{"compound": "AsAuKRb", "space_group": "Ama2", "system": "at a pressure of 6 GPa", "method": "DFT-r2SCAN", "V/N [Å3/atom]": 26.2}
{"compound": "In4N2PSb", "space_group": "Pm", "method": "DFT (LDA)", "V/N [Å3/atom]": 20.8}
{"compound": "stannite Cu2SiTe4Zn", "system": "-1.5% equibiaxial strain in (110)", "method": "DFT-PBEsol", "V/N [Å3/atom]": 25.5}
{"compound": "SbSe2Ti2", "space_group": "R-3m", "method": "r2SCAN+rVV10", "V/N [Å3/atom]": 22.3}
{"compound": "HKS", "space_group": "P2_1/m", "method": "DFT-r2SCAN", "V/N [Å3/atom]": 23.1}
{"compound": "BaP6Pt", "space_group": "C2/m", "method": "PET-OMat-S (machine-learned potential)", "V/N [Å3/atom]": 23.5}
{"compound": "AsLi2Rb", "space_group": "R-3m", "method": "DFT-r2SCAN", "V/N [Å3/atom]": 25.4}
{"compound": "Sr3AuAl3Si2", "space_group": "P-62m", "method": "DFT-r2SCAN", "V/N [Å3/atom]": 22.9}
{"compound": "AuP3Si2Sr", "space_group": "P2_1/m", "method": "HISS", "V/N [Å3/atom]": 22.3}
{"compound": "Ca2NSbZn", "space_group": "P4/mmm", "method": "DFT-PBEsol", "V/N [Å3/atom]": 19.5}
{"compound": "GeNiPtSi", "space_group": "Pmm2", "method": "DFT (LDA)", "V/N [Å3/atom]": 13.4}
{"compound": "B6Dy2Ru", "space_group": "Pbam", "method": "DFT-r2SCAN", "V/N [Å3/atom]": 10.7}
{"compound": "NpPd2Si2", "space_group": "I4/mmm", "method": "DFT-PBEsol", "remark": "not the ground state", "V/N [Å3/atom]": 16.5}
{"compound": "BiMoO4", "space_group": "Cmcm", "method": "vdW-DF3-opt2", "V/N [Å3/atom]": 13.6}
{"compound": "AgBSe2", "space_group": "Pna2_1", "method": "DFT-r2SCAN", "V/N [Å3/atom]": 19.4}
{"compound": "Br6InNa5", "space_group": "C2/m", "method": "r2SCAN+rVV10", "V/N [Å3/atom]": 27.5}